First-principles data

We ran r2SCAN+rVV10 on Sc6CoCu5 (Immm) and found that its net magnetic moment is 0.00 μB/formula unit.
When NiCr2ZrO6 (No. 14) is calculated with r2SCAN+U, the magnetic moment per formula unit is 0.00 μB.
When ReSi (No. 198) is calculated with r²SCAN, the net moment is 0.00 μB/formula unit.
When CaAgSn (No. 187) is calculated with r²SCAN, the net moment is 0.00 μB per formula unit.
We ran HSE on MnSe (No. 119) and found that its magnetic moment is 0.00 μB/formula unit.
When layered hexagonal MgMoN2 is calculated with r2SCANh, the magnetic moment per formula unit is 0.00 μB.
We ran r²SCAN on HfIrAs (No. 186) and found that its net magnetic moment per formula unit is 0.00 μB.
When Cu3AsS4 (No. 31) is calculated with HSE, the net magnetic moment per formula unit is 0.00 μB.
When Cs2Rb2PdTe2Cl2 (No. 65) is calculated with rev-vdW-DF2, the total spin moment is 0.00 μB per formula unit.
We ran r²SCAN on LiBaAuBiAs (No. 129) and found that its net magnetic moment per formula unit is 0.00 μB.
We ran r²SCAN on SrLa4Pb2GeBi (No. 12) and found that its net moment is 0.00 μB/formula unit.
When YNiGe2 (Cmcm) is calculated with r²SCAN, the net moment is 0.00 μB per formula unit.
We ran r²SCAN on MgAg4In (No. 12) and found that its magnetic moment is 0.00 μB/formula unit.
When LiNi2ZnB2 (No. 180) is calculated with r²SCAN, the net magnetic moment per formula unit is 0.00 μB.
When LiZrRhIn (No. 216) is calculated with r²SCAN, the magnetic moment is 0.7 μB per formula unit.
When FeOsAl4 (No. 26) is calculated with HISS (remark: another spin order may be lower), the magnetic moment is 2.17 μB per formula unit.
When YMnO3 (No. 185) is calculated with PBE+D3 (remark: in its own antiferromagnetic order), the magnetic moment is 0.00 μB/formula unit.
We ran DFT-LDA on Heusler VCo2Sn and found that its net magnetic moment per formula unit is 2.99 μB.
When Er5GaS4 (No. 87) is calculated with r2SCAN+rVV10 (remark: 4f moments left out), the total magnetic moment is 0.00 μB per formula unit.
When AlHf3N5 (No. 162) is calculated with r²SCAN, the total spin moment per formula unit is 0.00 μB.
When Ba2RuFeS6 (Fm-3m) is calculated with GGA-PBEsol (remark: another spin order may be lower), the total magnetic moment is 5.48 μB/formula unit.
We ran r2SCAN+rVV10 on CdSe (No. 225) and found that its total magnetic moment is 0.00 μB per formula unit.
When VSe2 (No. 164) is calculated with PBE+D3(BJ) (remark: not the ground state), the total spin moment is 0.37 μB/formula unit.
When CaPb2F6 (No. 147) is calculated with r2SCAN+rVV10, the net moment is 0.00 μB/formula unit.
When CsKHgTe2 (I-4m2) is calculated with r²SCAN, the net magnetic moment per formula unit is 0.00 μB.
When Nb3N4 (No. 58) is calculated with r²SCAN, the net magnetic moment per formula unit is 0.00 μB.
We ran r²SCAN on Nb5MnRu6 (No. 71) and found that its net magnetic moment is 0.00 μB per formula unit.
We ran r²SCAN on Cu3O2 (No. 166) and found that its total magnetic moment is 0.96 μB/formula unit.
When LiB13C2 (No. 74) is calculated with r²SCAN, the net moment is 0.00 μB/formula unit.
When Mn4Zn3GaGe4 (Amm2) is calculated with AM05 (remark: another spin order may be lower), the total magnetic moment is 8.45 μB per formula unit.
When Fe3Mo(SO4)6 (R3) is calculated with r²SCAN, the net magnetic moment is 12.00 μB per formula unit.
When GaSe2 (No. 2) is calculated with r2SCAN+D4, the net moment is 0.00 μB/formula unit.